DFT results

1. CaAu2Zn2 (I4/mmm): r2SCAN shear modulus 15.8 GPa, Young's modulus 44.4 GPa, Poisson ratio 0.41, density 9.43 g/cm³, hydrostatic bulk modulus 74.4 GPa, universal anisotropy index 1.4
2. Co2Te3O8 (C2/c): r2SCAN+U shear modulus 29 GPa, Young's modulus 74 GPa
3. Ba2PtAuIn4 (Amm2): r2SCAN shear modulus 21.0 GPa, Young's modulus 55.0 GPa, Poisson ratio 0.31, density 8.35 g/cm³, hydrostatic bulk modulus 45.2 GPa, universal anisotropy index 0.82
4. Zr2PbC (P63/mmc): r2SCAN shear modulus 77 GPa, Young's modulus 191 GPa
5. BaZnTe2O7 (Ama2): r2SCAN shear modulus 43.5 GPa, Young's modulus 112 GPa, Poisson ratio 0.29, density 6.03 g/cm³, hydrostatic bulk modulus 79.8 GPa, universal anisotropy index 1.4
6. SnNb3O6 (P6_3/mcm): r2SCAN shear modulus 65 GPa, Young's modulus 166 GPa
7. Nb6AlC4 (Cmcm): r2SCAN shear modulus 142 GPa, Young's modulus 354 GPa
8. SrLaPd2P2 (P-3m1): r2SCAN shear modulus 42.7 GPa, Young's modulus 111 GPa, Poisson ratio 0.30, density 6.43 g/cm³, hydrostatic bulk modulus 88.9 GPa, universal anisotropy index 0.31
9. GaTaO4 (gallium tantalate) (Pbcn): r2SCAN shear modulus 125 GPa, Young's modulus 321 GPa, Poisson ratio 0.29, density 8.26 g/cm³, hydrostatic bulk modulus 252 GPa, universal anisotropy index 0.33
10. Sr5IrSnN2 (P4/mmm): r2SCAN+rVV10 shear modulus 30.4 GPa, Young's modulus 76.3 GPa, Poisson ratio 0.26, density 5.20 g/cm³, hydrostatic bulk modulus 51.6 GPa, universal anisotropy index 1.2
11. C4H12BKO12Sr (P1): r2SCAN+rVV10 shear modulus 16.1 GPa, Young's modulus 42.8 GPa, Poisson ratio 0.33, density 2.30 g/cm³, hydrostatic bulk modulus 39.9 GPa, universal anisotropy index 0.84
12. La2CoPdO6 (P2_1/c): r2SCAN+U shear modulus 58.7 GPa, Young's modulus 157 GPa, Poisson ratio 0.34, density 7.19 g/cm³, hydrostatic bulk modulus 160 GPa, universal anisotropy index 0.27
13. Sr5Au2O8 (I4/mmm): r2SCAN shear modulus 40.6 GPa, Young's modulus 108 GPa, Poisson ratio 0.32, density 7.07 g/cm³, hydrostatic bulk modulus 101 GPa, universal anisotropy index 2.7
14. LiAg2SbSeS3 (P21/c): r2SCAN shear modulus 10 GPa, Young's modulus 26 GPa
15. Au2P2Se6 (C2/m): r2SCAN+rVV10 shear modulus 11.3 GPa, Young's modulus 29.5 GPa, Poisson ratio 0.30, density 6.25 g/cm³, hydrostatic bulk modulus 20.7 GPa, universal anisotropy index 4.8
16. Ba3NiTa2O9 (barium nickel tantalate) (P-3m1): r2SCAN+U shear modulus 87 GPa, Young's modulus 219 GPa
17. CaZnGaAl2 (I4mm): r2SCAN shear modulus 57.7 GPa, Young's modulus 136 GPa, Poisson ratio 0.18, density 3.97 g/cm³, hydrostatic bulk modulus 69.9 GPa, universal anisotropy index 0.07
18. Ti4SiC2S (P-6m2): r2SCAN shear modulus 135 GPa, Young's modulus 324 GPa, Poisson ratio 0.20, density 4.51 g/cm³, hydrostatic bulk modulus 179 GPa, universal anisotropy index 0.08
19. Hf3Zr2N4 (C2/m): r2SCAN shear modulus 125 GPa, Young's modulus 317 GPa, Poisson ratio 0.27, density 10.9 g/cm³, hydrostatic bulk modulus 228 GPa, universal anisotropy index 0.04
20. Ca2MnS3 (Pnma): r2SCAN shear modulus 27.5 GPa, Young's modulus 70.9 GPa, Poisson ratio 0.29, density 2.96 g/cm³, hydrostatic bulk modulus 55.1 GPa, universal anisotropy index 0.41
21. Sr2RhF7 (P2_1/c): r2SCAN shear modulus 23.9 GPa, Young's modulus 64.0 GPa, Poisson ratio 0.34, density 4.92 g/cm³, hydrostatic bulk modulus 65.8 GPa, universal anisotropy index 1.0
22. Ba3In2SnBi6 (P-3m1): r2SCAN+rVV10 shear modulus 8.5 GPa, Young's modulus 23.2 GPa, Poisson ratio 0.37, density 7.63 g/cm³, hydrostatic bulk modulus 29.7 GPa, universal anisotropy index 1.4
23. Zr2TaMn (P4mm): r2SCAN shear modulus 54.7 GPa, Young's modulus 144 GPa, Poisson ratio 0.32, density 9.46 g/cm³, hydrostatic bulk modulus 130 GPa, universal anisotropy index 0.54
24. Na4PbO4 (sodium orthoplumbate) (P-1): r2SCAN shear modulus 22.6 GPa, Young's modulus 59.0 GPa, Poisson ratio 0.30, density 4.34 g/cm³, hydrostatic bulk modulus 49.5 GPa, universal anisotropy index 0.31
25. CaAu (Cmcm): r2SCAN shear modulus 20.0 GPa, Young's modulus 53.2 GPa, Poisson ratio 0.33, density 7.81 g/cm³, hydrostatic bulk modulus 52.1 GPa, universal anisotropy index 0.39
26. KGa3 (I-4m2): r2SCAN shear modulus 25 GPa, Young's modulus 62 GPa
27. Hf3Zr3CoAs2 (P-62m): r2SCAN shear modulus 84.4 GPa, Young's modulus 211 GPa, Poisson ratio 0.25, density 9.88 g/cm³, hydrostatic bulk modulus 138 GPa, universal anisotropy index 0.13
28. Y2ON (C2/c): r2SCAN shear modulus 114 GPa, Young's modulus 277 GPa, Poisson ratio 0.22, density 6.08 g/cm³, hydrostatic bulk modulus 165 GPa, universal anisotropy index 0.09
29. TaNi2TeSe (Pnma): r2SCAN+rVV10 shear modulus 27 GPa, Young's modulus 70 GPa
30. CaNi2(O2)(PO4)2 (C2/m): r2SCAN+U shear modulus 39 GPa, Young's modulus 99 GPa
31. Sc2Pt3Si2 (Pbam): r2SCAN shear modulus 98 GPa, Young's modulus 249 GPa
32. Ti5MnCo6 (Cmmm): r2SCAN shear modulus 94.5 GPa, Young's modulus 238 GPa, Poisson ratio 0.26, density 6.85 g/cm³, hydrostatic bulk modulus 163 GPa, universal anisotropy index 0.04